{"formula": "Cu2ZnGeTe2S2", "sg": "C2", "xc": "perturbation theory (r2SCAN)", "electronic contribution to the dielectric constant as entered in AMSET": 11.8}